Computed values

formula	space group	method	remark	result
Li2PbSiS4	I-42m	DFT-r2SCAN	-	number of electrons in occupied 6s states per Pb atom 1.9; occupied Pb 6s band center relative to the valence band maximum -6.91 eV; number of electrons in occupied 6p states per Pb atom 1.4; number of electrons in occupied 3p states per Si atom 2.2; number of electrons in occupied 3p states per S atom 4.9; occupied S 3p band center relative to the valence band maximum -2.10 eV
rhombohedral RbDyO₂(10-14)/pyrochlore La₂Zr₂O₇(110) interface	-	r2SCAN+rVV10 with HSE06 band edges	4f levels left out	VBO (RbDyO₂ relative to La₂Zr₂O₇) 0.888 eV; CBO (RbDyO₂ relative to La₂Zr₂O₇) 0.378 eV